DFT results

- rhombohedral Hg<sub>7</sub>Se<sub>6</sub>Te (R3m, rhombohedral): Stillinger-Weber (force field) unit cell volume (hexagonal axes) 1213 Å³, number of atoms in the cell 42
- tetragonal CdI<sub>2</sub> (P4<sub>2</sub>/nmc, tetragonal): r2SCAN+rVV10 unit cell volume (6 atoms) 243.7 Å³, volume per atom 40.62 Å³
- SmBi2O4Br (P4/mmm): HSE06 unit cell volume (8 atoms) 142.1 Å³
- Ni: PBE unit cell volume 43.53 Å³, number of atoms in the cell 4
- trigonal Mg<sub>2</sub>SSe (P3m1, trigonal): PBEsol unit cell volume 291.3 Å³, number of formula units Z 3
- rock-salt SrSe (Fm-3m): PBE unit cell volume 250.2 Å³, number of formula units Z 4
- cubic TaNi<sub>2</sub>In (Fm-3m, cubic): LDA unit cell volume (16 atoms) 219.9 Å³
- triclinic ordered Mg<sub>2.5</sub>Zn<sub>0.5</sub>Al<sub>2</sub>N<sub>4</sub> (P1, triclinic): PBEsol unit cell volume 199.3 Å³, number of atoms in the cell 18
- KFeGeO4 (P31c): PBE+U unit cell volume (Z = 2) 241.1 Å³, volume per atom 17.22 Å³
- tetragonal SrAuSF (P4/nmm, tetragonal): optB88-vdW unit cell volume (8 atoms) 150.8 Å³
- orthorhombic ThTaN<sub>3</sub> (Pnma, orthorhombic): r2SCAN+rVV10 unit cell volume (20 atoms) 260.2 Å³
- orthorhombic CdSeO<sub>4</sub> (Cmcm, orthorhombic): SevenNet-l3i5 (machine-learned potential) unit cell volume (Z = 4) 367.0 Å³
- cubic Be<sub>3</sub>CuS<sub>4</sub> (P-43m, cubic): GAM unit cell volume 126.6 Å³, number of formula units Z 1
- tetragonal Fe<sub>4</sub>Al<sub>3</sub> (I4/mmm, tetragonal): r2SCAN unit cell volume (14 atoms) 178.1 Å³
- tetragonal BaRuRhP<sub>2</sub> (I-4m2, tetragonal): AM05 unit cell volume 194.0 Å³, number of atoms in the cell 10
- rhombohedral CsAcSeTe (R3m, rhombohedral): r2SCAN+D3(BJ)-ATM unit cell volume (hexagonal axes, 12 atoms) 504.2 Å³, volume per atom 42.02 Å³
- tetragonal Ru<sub>8</sub>CuAl<sub>7</sub> (I4/mmm, tetragonal): PBEsol unit cell volume 418.9 Å³, number of formula units Z 2
- Td-WSe2 (Pmn21): PBE+D3(BJ) unit cell volume (Z = 4) 245.2 Å³
- orthorhombic ordered Sb<sub>0.5</sub>As<sub>1.5</sub>Ga<sub>0.5</sub>Al<sub>0.5</sub> (C222<sub>1</sub>, orthorhombic): PBEsol unit cell volume 588.1 Å³, number of atoms in the cell 24
- rhombohedral ordered Hf<sub>0.5</sub>Zr<sub>0.5</sub>ReTc (R3m, rhombohedral): r2SCAN unit cell volume (hexagonal axes) 613.4 Å³, number of atoms in the cell 36, volume per atom 17.04 Å³
- trigonal In<sub>5</sub>AlN<sub>3</sub>P<sub>3</sub> (P3m1, trigonal): LDA unit cell volume 226.4 Å³, number of atoms in the cell 12
- orthorhombic ordered Sr<sub>0.5</sub>Ca<sub>0.5</sub>PtGa<sub>2</sub> (Amm2, orthorhombic): PBEsol unit cell volume 319.0 Å³, number of atoms in the cell 16, volume per atom 19.94 Å³
- trigonal Hf<sub>3</sub>SnS<sub>5</sub>Te<sub>3</sub> (P3m1, trigonal): r2SCAN+rVV10 unit cell volume (Z = 1) 308.5 Å³
- CsCl-type BePd: PBE unit cell volume (2 atoms) 22.67 Å³
- orthorhombic ScTi (Pbcm, orthorhombic): r2SCAN+rVV10 unit cell volume 170.1 Å³, number of atoms in the cell 8, volume per atom 21.26 Å³
- orthorhombic CoPdAs (Pnma, orthorhombic): PET-OMat-S (machine-learned potential) unit cell volume 165.4 Å³, number of atoms in the cell 12
- cubic CsCdI<sub>3</sub> (Pm-3m, cubic): PBEsol unit cell volume (Z = 1) 204.9 Å³
- CaSb2S3O (Cm): r2SCAN unit cell volume 353.6 Å³, number of atoms in the cell 14
- triclinic MoOBr<sub>4</sub> (P1, triclinic): rev-vdW-DF2 unit cell volume 154.1 Å³, number of formula units Z 1
- ceria (CeO<sub>2</sub>): PBEsol+D3(BJ)+SOC unit cell volume (12 atoms) 154.7 Å³
- BaIr2P2 (I4/mmm): r2SCAN+rVV10 unit cell volume 197.2 Å³, number of atoms in the cell 10
- HfTaMo4 (Cmmm): r2SCAN unit cell volume 200.9 Å³, number of formula units Z 2